At the DFT (PBEsol) level, trigonal lithium calcium phosphate (LiCaPO4) (P31c, No. 159) shows a highest longitudinal piezoelectric stress constant of 0.87 C/m², a d_33,max of 13.4 pC/N, a largest g_33 over all crystal orientations of 122.0 mV m/N, a maximum shear piezoelectric coefficient of 24.3 pC/N, a piezoelectric d coefficient for hydrostatic loading of 9.0 pC/N and a maximum electromechanical coupling coefficient k_t² of 7.0 %.